First-principles data

r2SCAN+rVV10 predicts that orthorhombic tungsten ditelluride (001) with a cubic tantalum nitride (100) overlayer has a work of separation (WoS) of 1.18 J m-2, a shortest interatomic distance across the interface of 2.82 angstrom and a Φ(TaN) − Φ(WTe2) of -1.59 eV.